DFT results

When YMn2Ga4 in I4/mmm, No. 139 is calculated with DFT (r2SCAN), the convex hull distance ΔE_hull is 72 meV atom⁻¹, the E_coh is 3.53 eV atom⁻¹, the density of states at the Fermi level is 0.38 per eV per atom, the unenhanced Sommerfeld coefficient γ is 6.23 mJ/(mol K²) and the ρ_calc is 6.82 g/cc.
We ran DFT (r2SCAN) on Mg2NiIn in P4/mmm, No. 123 and found that its convex hull distance ΔE_hull is 54 meV atom⁻¹, its E_coh is 2.74 eV atom⁻¹, its density of states at the Fermi level is 0.36 per eV per atom, its unenhanced Sommerfeld coefficient γ is 3.40 mJ/(mol K²) and its ρ_calc is 5.14 g/cc.
When MoIr in P4/mmm, No. 123 is calculated with DFT-PBEsol, the min. optical phonon freq. at Γ (imag. as negative) is 143.9 cm-1, the average linear CTE at 300 K is 6.393 ppm/K, the linear thermal expansivity normal to the c-axis at 300 K is 5.888 ppm/K, the c-axis coefficient of thermal expansion (CTE) at 300 K is 7.404 ppm/K, the thermodynamic Grüneisen parameter γ_th at 300 K is 2.393 and the C_p at 300 K is 48.82 J/(mol K).
We ran DFT (r2SCAN) on ScZr3P4 in P2/c, No. 13 and found that its convex hull distance ΔE_hull is 22 meV atom⁻¹, its E_coh is 5.91 eV atom⁻¹, its density of states at the Fermi level is 0.39 per eV per atom, its unenhanced Sommerfeld coefficient γ is 7.44 mJ/(mol K²) and its ρ_calc is 4.96 g/cc.
When Y2Fe3Al in P6_3/mmc, No. 194 is calculated with DFT (r2SCAN), the convex hull distance ΔE_hull is 53 meV atom⁻¹, the E_coh is 4.43 eV atom⁻¹, the density of states at the Fermi level is 0.66 per eV per atom, the unenhanced Sommerfeld coefficient γ is 9.36 mJ/(mol K²) and the ρ_calc is 5.87 g/cc.
When LaRuGeO in P4/nmm, No. 129 is calculated with r2SCAN+rVV10, the convex hull distance ΔE_hull is 59 meV atom⁻¹, the E_coh is 6.31 eV atom⁻¹, the density of states at the Fermi level is 0.41 per eV per atom, the unenhanced Sommerfeld coefficient γ is 3.84 mJ/(mol K²) and the ρ_calc is 7.44 g/cc.
When TaNb2SiC4 in P3m1, No. 156 (P3m1 atomic arrangement with 20% mixed pairs) is calculated with PBEsol+DMFT, the γ is 10.216 mJ/(mol K²).
When Pd5AlSb in P4/mmm, No. 123 is calculated with DFT (r2SCAN), the convex hull distance ΔE_hull is 78 meV atom⁻¹, the E_coh is 4.33 eV atom⁻¹, the density of states at the Fermi level is 0.26 per eV per atom, the unenhanced Sommerfeld coefficient γ is 4.34 mJ/(mol K²), the ρ_calc is 10.02 g/cc and the formation energy with SOC is -0.515 eV atom⁻¹.
We ran r2SCAN+rVV10 on melt-quenched amorphous (PbO)0.575(Ga2O3)0.25(TeO2)0.175 (remark: a learned potential made the glass) and found that its vibrational entropy at 300 K is 3.31 k_B per atom and its E_ZPE is 56.1 meV atom⁻¹.
When WMn2Ga in Fm-3m, No. 225 is calculated with PBEsol+DMFT, the γ is 26.668 mJ/(mol K²).
When half-Heusler ZrPtPb is calculated with DFT-PBEsol, the min. optical phonon freq. at Γ (imag. as negative) is 142.8 cm-1, the average linear CTE at 300 K is 7.720 ppm/K, the thermodynamic Grüneisen parameter γ_th at 300 K is 1.744, the C_p at 300 K is 72.93 J/(mol K), the entropy at 298.15 K is 115.65 J/(mol K) and the ε_∞ (isotropic average) is 19.66.
We ran DFT (r2SCAN) on HfSbS in C2/m, No. 12 and found that its convex hull distance ΔE_hull is 80 meV atom⁻¹, its E_coh is 5.01 eV atom⁻¹, its density of states at the Fermi level is 0.30 per eV per atom, its unenhanced Sommerfeld coefficient γ is 2.10 mJ/(mol K²), its ρ_calc is 7.81 g/cc and its formation energy with SOC is -1.059 eV atom⁻¹.
We ran DFT (r2SCAN) on Sc4GeSe2 in Cmcm, No. 63 and found that its convex hull distance ΔE_hull is 80 meV atom⁻¹, its E_coh is 4.90 eV atom⁻¹, its density of states at the Fermi level is 0.65 per eV per atom, its unenhanced Sommerfeld coefficient γ is 10.78 mJ/(mol K²) and its ρ_calc is 4.59 g/cc.
We ran r2SCAN+rVV10 on BaCaZnBi2 in Cmc2_1, No. 36 and found that its constant-volume heat capacity at 50 K is 69.0 J/(mol K), its constant-volume heat capacity at 100 K is 103.5 J/(mol K), its constant-volume heat capacity at 200 K is 118.5 J/(mol K), its constant-volume heat capacity at 298 K is 122.0 J/(mol K), its constant-volume heat capacity at 600 K is 124.0 J/(mol K) and its constant-volume heat capacity at 1000 K is 124.5 J/(mol K).
We ran PBEsol+DMFT on gamma-molybdenum monocarbide (MoC) (biaxially strained by +1% in the (0001) plane) and found that its γ is 1.068 mJ/(mol K²). Experimentally, unstrained MoC (phase not stated) has a Sommerfeld coefficient of 4.4 mJ/(mol K²) (nearly stoichiometric, composition closest to 1:1).
When YTa2Ga2 in I4/mmm, No. 139 is calculated with DFT (r2SCAN), the convex hull distance ΔE_hull is 106 meV atom⁻¹, the E_coh is 5.53 eV atom⁻¹, the density of states at the Fermi level is 0.66 per eV per atom, the unenhanced Sommerfeld coefficient γ is 7.70 mJ/(mol K²), the ρ_calc is 10 g/cc and the formation energy with SOC is -0.382 eV atom⁻¹.